{"compound": "PtS3SeW", "space_group": "P3m1", "method": "r2SCAN+rVV10", "V/N [A^3/atom]": 19.4}
{"compound": "Bi2O6PbSn", "space_group": "R3", "method": "DFT-PBEsol", "V/N [A^3/atom]": 15.8}